Simulation summary

Pb2Bi2Se5 (P-3m1) was studied in r2SCAN+rVV10, where its vibrational entropy at 50 K equals 84.6 J/(mol K), its vibrational entropy at 100 K equals 197.1 J/(mol K), its vibrational entropy at 200 K equals 339.3 J/(mol K), its vibrational entropy at 298 K equals 425.7 J/(mol K), its vibrational entropy at 600 K equals 581.4 J/(mol K) and its vibrational entropy at 1000 K equals 695.7 J/(mol K). Within r2SCAN+rVV10, InNa3Cl6 (P-31c) is found to have an isochoric heat capacity CV at T = 50 K of 82 J/(mol K), an isochoric heat capacity CV at T = 100 K of 166 J/(mol K), an isochoric heat capacity CV at T = 200 K of 222 J/(mol K), an isochoric heat capacity CV at T = 298 K of 236 J/(mol K), an isochoric heat capacity CV at T = 600 K of 246 J/(mol K) and an isochoric heat capacity CV at T = 1000 K of 248 J/(mol K). IrCuSr3O6 (C2/c) was studied in r2SCAN, where its isochoric heat capacity CV at T = 50 K equals 43 J/(mol K), its isochoric heat capacity CV at T = 100 K equals 111 J/(mol K), its isochoric heat capacity CV at T = 200 K equals 191 J/(mol K), its isochoric heat capacity CV at T = 298 K equals 228 J/(mol K), its isochoric heat capacity CV at T = 600 K equals 261 J/(mol K) and its isochoric heat capacity CV at T = 1000 K equals 270 J/(mol K). ZnCoFeTi (Pmmm) was studied in r2SCAN, where its energy above the hull (EAH) equals 169 meV atom⁻¹, its E_coh per atom equals 4.00 eV atom⁻¹, its D(EF) equals 0.29 per eV per atom, its band-structure Sommerfeld coefficient γ_band equals 2.72 mJ/(mol K²) and its ρ_calc equals 7.47 g/cm³. Experiment gives PdO2 (P42/mnm) a density of 7.44 g/cm³ (rutile, powder, pycnometric). Within r2SCAN, rutile PdO2 is found to have an energy above the hull (EAH) of 47 meV atom⁻¹, an E_coh per atom of 3.66 eV atom⁻¹, a D(EF) of 0.64 per eV per atom, a band-structure Sommerfeld coefficient γ_band of 4.50 mJ/(mol K²) and a ρ_calc of 7.16 g/cm³. Zn5CuCo2Sc2 (P4/mbm) was studied in r2SCAN, where its energy above the hull (EAH) equals 128 meV atom⁻¹, its E_coh per atom equals 3.03 eV atom⁻¹, its D(EF) equals 0.56 per eV per atom, its band-structure Sommerfeld coefficient γ_band equals 13.3 mJ/(mol K²) and its ρ_calc equals 6.77 g/cm³. Within PBEsol+DMFT, Cr3N (P6322) (-4.5% biaxial strain in the (0001) plane) is found to have a Sommerfeld coefficient γ of 10.348 mJ/(mol K²). Within r2SCAN, W4VTa3 (P4/mmm) is found to have an energy above the hull (EAH) of 59 meV atom⁻¹, an E_coh per atom of 7.62 eV atom⁻¹, a D(EF) of 0.78 per eV per atom, a band-structure Sommerfeld coefficient γ_band of 14.72 mJ/(mol K²), a ρ_calc of 16.99 g/cm³ and an E_form (SOC) of -0.067 eV atom⁻¹.